Computed values

Mg<sub>2</sub>WRh<sub>3</sub> (space group P4/mmm, no. 123) by r2SCAN => ε<sub>2</sub> at 0.5 eV excluding the intraband (Drude) term 42, ε<sub>2</sub> at 0.75 eV excluding the intraband (Drude) term 29, ε<sub>2</sub> at 1 eV excluding the intraband (Drude) term 29, ε<sub>2</sub> at 1.25 eV excluding the intraband (Drude) term 34, ε<sub>2</sub> at 1.5 eV excluding the intraband (Drude) term 31, ε<sub>2</sub> at 2 eV excluding the intraband (Drude) term 21
Y2ScCu3 (space group P4/mmm) by r2SCAN => ε<sub>2</sub> at 3 eV excluding the intraband (Drude) term 6.7, ε<sub>2</sub> at 5 eV excluding the intraband (Drude) term 7.9
Nb<sub>12</sub>P<sub>7</sub> (space group P-6, no. 174) by r2SCAN => ε<sub>2</sub> at 3 eV excluding the intraband (Drude) term 19, ε<sub>2</sub> at 5 eV excluding the intraband (Drude) term 10
La4Se3 (space group R-3m) by r2SCAN+rVV10 => ε<sub>2</sub> at 3 eV excluding the intraband (Drude) term 3.8, ε<sub>2</sub> at 5 eV excluding the intraband (Drude) term 6.0
Y<sub>2</sub>AgAl (space group P4/mmm, no. 123) by r2SCAN => ε<sub>2</sub> at 0.5 eV excluding the intraband (Drude) term 13, ε<sub>2</sub> at 0.75 eV excluding the intraband (Drude) term 11, ε<sub>2</sub> at 1 eV excluding the intraband (Drude) term 14, ε<sub>2</sub> at 1.25 eV excluding the intraband (Drude) term 20, ε<sub>2</sub> at 1.5 eV excluding the intraband (Drude) term 21, ε<sub>2</sub> at 2 eV excluding the intraband (Drude) term 16
Sr3Ni3Cu (space group Cmcm) by r2SCAN => ε<sub>2</sub> at 0.5 eV excluding the intraband (Drude) term 40, ε<sub>2</sub> at 0.75 eV excluding the intraband (Drude) term 34, ε<sub>2</sub> at 1 eV excluding the intraband (Drude) term 27, ε<sub>2</sub> at 1.25 eV excluding the intraband (Drude) term 24, ε<sub>2</sub> at 1.5 eV excluding the intraband (Drude) term 18, ε<sub>2</sub> at 2 eV excluding the intraband (Drude) term 15
La<sub>2</sub>NiPdGe<sub>4</sub> (space group Amm2, no. 38) by r2SCAN => ε<sub>2</sub> at 3 eV excluding the intraband (Drude) term 13, ε<sub>2</sub> at 5 eV excluding the intraband (Drude) term 9.1
CaZn<sub>6</sub>Al (space group P4/mmm, no. 123) by r2SCAN => ε<sub>2</sub> at 3 eV excluding the intraband (Drude) term 13, ε<sub>2</sub> at 5 eV excluding the intraband (Drude) term 3.3
LaPd<sub>10</sub>Cu<sub>2</sub> (space group Fmmm, no. 69) by r2SCAN => ε<sub>2</sub> at 3 eV excluding the intraband (Drude) term 15, ε<sub>2</sub> at 5 eV excluding the intraband (Drude) term 5.7
EuRuGa (space group P4/nmm, no. 129) by r2SCAN => ε<sub>2</sub> at 0.5 eV excluding the intraband (Drude) term 28, ε<sub>2</sub> at 0.75 eV excluding the intraband (Drude) term 22, ε<sub>2</sub> at 1 eV excluding the intraband (Drude) term 15, ε<sub>2</sub> at 1.25 eV excluding the intraband (Drude) term 16, ε<sub>2</sub> at 1.5 eV excluding the intraband (Drude) term 16, ε<sub>2</sub> at 2 eV excluding the intraband (Drude) term 16
CuSc<sub>5</sub>S<sub>4</sub> (space group C2/m, no. 12) by r2SCAN => ε<sub>2</sub> at 3 eV excluding the intraband (Drude) term 4.1, ε<sub>2</sub> at 5 eV excluding the intraband (Drude) term 6.3
TiPdPtZn (space group I-4m2, no. 119) by r2SCAN => ε<sub>2</sub> at 0.5 eV excluding the intraband (Drude) term 63, ε<sub>2</sub> at 0.75 eV excluding the intraband (Drude) term 42, ε<sub>2</sub> at 1 eV excluding the intraband (Drude) term 34, ε<sub>2</sub> at 1.25 eV excluding the intraband (Drude) term 32, ε<sub>2</sub> at 1.5 eV excluding the intraband (Drude) term 27, ε<sub>2</sub> at 2 eV excluding the intraband (Drude) term 26